DFT results

compound  symmetry  method  result
AgScSe2  P212121  r2SCAN  electron-phonon contribution to the band gap temperature coefficient at 300 K (fixed lattice) -0.28 meV/K; constant-volume zero-point band-gap renormalisation -77 meV; fixed-lattice el-ph ΔE_g(300 K) including ZPR -132 meV
AgCu2PS4  #31  r2SCAN  temperature coefficient of the band gap at 300 K -0.44 meV/K; zero-point renormalisation (ZPR) of E_g -129 meV; ΔE_g at 300 K relative to the static-lattice gap -200 meV; band gap shift ΔE_g at 300 K relative to 0 K -71 meV; mean optical dielectric constant 7.80
ordered AlSb0.125As0.875  #216  r2SCAN  temperature coefficient of the band gap at 300 K -0.36 meV/K; zero-point renormalisation (ZPR) of E_g -69 meV; ΔE_g at 300 K relative to the static-lattice gap -144 meV; band gap shift ΔE_g at 300 K relative to 0 K -75 meV; mean optical dielectric constant 8.50
ordered Hf0.5Zr0.5O2  #4  r2SCAN  electron-phonon contribution to the band gap temperature coefficient at 300 K (fixed lattice) -0.70 meV/K; constant-volume zero-point band-gap renormalisation -528 meV; fixed-lattice el-ph ΔE_g(300 K) including ZPR -635 meV